{"formula": "Eu2O7Si2Zn", "sg": "P-421m, No. 113", "xc": "r²SCAN", "electronic DOS at the Fermi energy [per eV per atom]": 0.051}
{"formula": "Ce2N6Sr3Th", "sg": "C2/m, No. 12", "xc": "r²SCAN", "m_e* (6° from c*) [m₀]": 5.8, "electron effective mass in a direction tilted 6 degrees from the a axis [m₀]": 14, "electron mass parallel to the b-axis [m₀]": 25}
{"formula": "FSTb", "sg": "P4/nmm, No. 129", "case": "temp. 300 K", "xc": "r²SCAN", "lattice thermal conductivity along the a axis within a single 100 nm grain [W/(m·K)]": 4.1, "single-grain lattice thermal conductivity κ_l (b axis, 100 nm grain) [W/(m·K)]": 4.1, "intragranular κ_lat along the c axis (grain size 100 nm) [W/(m·K)]": 3.1}
{"formula": "C16H12MnN2O4", "sg": "P-1, No. 2", "xc": "r2SCAN+rVV10", "NN H–C separation [Å]": 1.08, "NN C–O separation [Å]": 1.26, "closest C–C contact distance [Å]": 1.34, "NN N–C separation [Å]": 1.34, "NN Mn–O separation [Å]": 2.10}
{"formula": "N6TiY5", "sg": "C2/m, No. 12", "xc": "r²SCAN", "remark": "metallic, and in good metals electrons carry most of the heat", "Pugh's ductility index (B/G)": 1.35, "longitudinal sound velocity v_L [km s⁻¹]": 7.87, "shear sound velocity [km s⁻¹]": 4.80, "v_m [km s⁻¹]": 5.30, "Debye characteristic temperature [K]": 661, "κ_L,min [W/(m·K)]": 1.7}
{"formula": "O5V2", "sg": "Pnma, No. 62", "case": "point defect N_O, Wyckoff position 4c at (0.07, 0.25, 0.54)", "xc": "HSE06", "remark": "further charges may be stable", "(2+/3+) triple donor level above the valence band [eV]": 1.81, "(2+/3+) triple donor level below the conduction band [eV]": 1.75, "(1+/2+) double donor level above the valence band [eV]": 2.25, "(1+/2+) double donor level below the conduction band [eV]": 1.31, "(1-/1+) transition level above the valence band [eV]": 2.54, "(1-/1+) transition level below the conduction band [eV]": 1.02}
{"formula": "Cl9CuNb3Rb", "sg": "P-1, No. 2", "xc": "r²SCAN", "single-crystal elastic constant C24 [GPa]": -3.2, "single-crystal elastic constant C25 [GPa]": 1.8, "single-crystal elastic constant C26 [GPa]": -5.0, "single-crystal elastic constant C34 [GPa]": 3.1, "single-crystal elastic constant C35 [GPa]": 0.8, "single-crystal elastic constant C36 [GPa]": 1.5}
{"formula": "CaFe3N3", "sg": "P21/m, No. 11", "xc": "r2SCAN shifted to the HSE06 gap", "calculated energy difference ΔE (absorption onset minus band gap) [eV]": 0.15, "optical absorption edge at 10 μm⁻¹ (direct transitions only) [eV]": 1.25, "α_direct at λ = 589 nm [per μm]": 41, "ideal PCE at 0.5 μm absorber thickness (direct transitions only) [%]": 27.7}
{"formula": "FeNiPt2", "sg": "P4/mmm, No. 123", "xc": "r²SCAN", "G-modulus [GPa]": 104, "modulus of elasticity in tension [GPa]": 272, "lateral contraction ratio ν": 0.30, "theoretical density [g/cm^3]": 15.5, "K [GPa]": 232, "universal anisotropic index": 0.45, "measured": "density = 15.39 g/cm³ (ferronickelplatinum)"}
{"formula": "Cr4SnSe8", "sg": "F-43m", "xc": "r²SCAN", "formation energy [eV atom⁻¹]": -0.73}
{"formula": "Cl2CsH4N", "sg": "I41/amd, No. 141", "xc": "r²SCAN", "VB1–VB2 splitting [eV]": 0.00}
{"formula": "FrPaTe3", "sg": "Pm-3m, No. 221", "xc": "r2SCAN+rVV10", "main component V_zz of the EFG tensor at Fr [×10²¹ V/m²]": 0.00, "main component V_zz of the EFG tensor at Pa [×10²¹ V/m²]": 0.00, "main component V_zz of the EFG tensor at Te [×10²¹ V/m²]": -3.59, "η_Q(Te)": 0.00}
{"formula": "Na2BaCrO4", "sg": "I-42m", "xc": "r2SCAN+U", "m_e* [m₀]": 5.10}
{"formula": "Co2NiS4", "sg": "I41/amd, No. 141", "case": "point defect Pd_Ni, sublattice concentration 1/4", "xc": "PBEsol", "ΔE_sub [eV]": 0.55}
{"formula": "ZnO(10-10) on top of SiC(110) (F-43m), coincidence cell 3", "xc": "r2SCAN+rVV10 with HSE06 band edges", "band offset VBM(ZnO) − VBM(SiC) [eV]": -1.71, "band offset CBM(ZnO) − CBM(SiC) [eV]": -1.41, "measured": "the interface of SiC with ZnO (wurtzite): valence band offset = 1.38 eV (in size, film, on 6H-SiC, type-II, XPS), conduction band offset = 1.01 eV (in size, film, on 6H-SiC, type-II, XPS)"}
{"formula": "Hf2SnC MAX phase", "sg": "P63/mmc", "xc": "PBE", "c33 [GPa]": 238, "c44 [GPa]": 94.5, "c66 [GPa]": 90.1}
{"formula": "GaInO4Zn", "sg": "R3m, No. 160", "case": "point defect Mn_i", "xc": "r2SCAN with HSE06 band edges", "remark": "further charges may be stable", "number of singly occupied orbitals in the +4 charge state": 3, "number of singly occupied orbitals in the +3 charge state": 4, "number of singly occupied orbitals in the +2 charge state": 5}
{"formula": "GeNa4O4", "sg": "P-1, No. 2", "xc": "r²SCAN", "α_e": 2.51, "polaron binding energy for electrons [meV]": 137, "electron polaron mass [m₀]": 0.70, "mean energy of the longitudinal polar phonons [meV]": 53}
{"formula": "Ge3C", "sg": "P-4m2", "xc": "GFN1-xTB (tight binding)", "wavenumber of the lowest-lying optical phonon at the Brillouin zone centre (negative if imaginary) [cm⁻¹]": 78.95}
{"formula": "rocksalt BiPr", "case": "p-type carriers", "xc": "HSE06", "Seebeck coefficient at 600 K and a carrier concentration of 1e+18 cm⁻³ [μV K⁻¹]": -7, "Seebeck coefficient at 600 K and a carrier concentration of 1e+19 cm⁻³ [μV K⁻¹]": -7, "Seebeck coefficient at 600 K and a carrier concentration of 1e+20 cm⁻³ [μV K⁻¹]": -5, "Seebeck coefficient at 600 K and a carrier concentration of 1e+21 cm⁻³ [μV K⁻¹]": 14}
{"formula": "P2Se3TeY6", "sg": "C2/m, No. 12", "xc": "r²SCAN", "single-crystal elastic constant C46 [GPa]": -10.3}
{"formula": "Heusler Co2SnZr", "case": "(100) slab, terminated by half a plane of Co over ZrSn", "xc": "r²SCAN", "scalar surface stress ½ Tr f (positive if tensile) [N/m]": 1.4}
{"formula": "C18H15F4IrNO", "sg": "P-1, No. 2", "xc": "r2SCAN+rVV10", "average QTAIM charge of N [e]": -1.25, "average QTAIM charge of H [e]": 0.04, "average QTAIM charge of Ir [e]": 0.60, "average QTAIM charge of C [e]": 0.22, "average QTAIM charge of O [e]": -1.21, "average QTAIM charge of F [e]": -0.68}
{"formula": "Ba2Pd2Sn", "sg": "Fdd2, No. 43", "xc": "r²SCAN", "average QTAIM charge of Ba [e]": 1.19, "average QTAIM charge of Pd [e]": -0.93, "average QTAIM charge of Sn [e]": -0.51}
{"formula": "Pb2Ru", "sg": "P4/mmm, No. 123", "xc": "HSE06", "calculated band gap E_g [eV]": 0.00}
{"formula": "AuZr3", "sg": "P4/mmm, No. 123", "xc": "r2SCAN+SOC", "electronic density of states near the Fermi level (within about 0.4 eV) [states/eV per atom]": 0.796}
{"formula": "LaMnCoP2", "sg": "I-4m2", "xc": "r²SCAN", "average QTAIM charge of La [e]": 1.56, "average QTAIM charge of Mn [e]": 0.71, "average QTAIM charge of Co [e]": 0.14, "average QTAIM charge of P [e]": -1.20}
{"formula": "O7SrV3", "sg": "Pmmn, No. 59", "case": "point defect Sn_V (10-fold site), sublattice concentration 1/12", "xc": "MGGAC", "net spin magnetic moment per cell [Bohr magnetons]": 11, "max. atomic spin moment m_s [Bohr magnetons]": 1.042}
{"formula": "Cd4Hg2S3Se2Te", "sg": "Cm, No. 8", "case": "-1.2% isotropic strain within the (001) plane", "xc": "SevenNet-0 (machine-learned potential)", "wavenumber of the lowest-lying optical phonon at the Brillouin zone centre (negative if imaginary) [cm⁻¹]": 23.30}
{"formula": "BrFZn", "sg": "P21/c, No. 14", "xc": "r2SCAN+rVV10", "formation energy [eV atom⁻¹]": -1.72}
{"formula": "orthorhombic perovskite NaO3U", "xc": "r2SCAN+U", "decomposition energy per O2 released [eV per molecule]": 6.79, "mass of O2 liberated in step 1 per unit mass of starting material [%]": 1.7}
{"formula": "Lu(OH)2Cl", "sg": "P21/m", "case": "electrons", "xc": "r2SCAN+SOC", "Seebeck coefficient at 300 K and a carrier concentration of 1e+18 cm⁻³ [μV K⁻¹]": -500, "Seebeck coefficient at 300 K and a carrier concentration of 1e+19 cm⁻³ [μV K⁻¹]": -305, "Seebeck coefficient at 300 K and a carrier concentration of 1e+20 cm⁻³ [μV K⁻¹]": -130, "Seebeck coefficient at 300 K and a carrier concentration of 1e+21 cm⁻³ [μV K⁻¹]": -42}